Computed values

We ran r2SCAN+rVV10 on CsSrBiBr₆ (P312, no. 149) and found that its ΔH_f is -1.61 eV/atom.
We ran r2SCAN+rVV10 on Rb₄Au₂BiSb (Amm2, no. 38) and found that its CBM effective mass is 0.45 m₀.
When CH₁₀Cl₃MnNO₂ (P2₁/c, no. 14) is calculated with r2SCAN+U+rVV10, the modulus of elasticity in shear is 8.9 GPa, the E is 23.4 GPa, the Poisson ratio is 0.31, the crystallographic density D_x is 1.94 g/cc, the K is 19.3 GPa and the universal elastic anisotropy index is 0.71.
We ran DFT (r2SCAN) on Ba4Re6O19 (I23) and found that its modulus of elasticity in shear is 50 GPa and its E is 133 GPa.
We ran DFT-PBEsol on TiN (F-43m) and found that its computed E_gap is 0.00 eV. Experiment gives TiN (phase not stated) a band gap of 0 eV (metallic, no gap).
When holes in BaAg2TiS4 (I222) is calculated with HSE06 + spin-orbit coupling, the thermopower S with 1e+18 carriers/cm³ at 900 K is 519 μV K⁻¹, the thermopower S with 1e+19 carriers/cm³ at 900 K is 324 μV K⁻¹ and the thermopower S with 1e+20 carriers/cm³ at 900 K is 147 μV K⁻¹.
When ZnLaAg2 (R-3m) is calculated with hybrid DFT (HSE06), the lowest ω_opt(Γ) (< 0 if imaginary) is 20.64 cm-1.
We ran r2SCAN+rVV10 on the (101) surface of Sr3InP3 (Pnma) (ending in Sr (out of SrP) over P (out of SrP) and Sr) and found that its computed E_g,surf is 0.57 eV.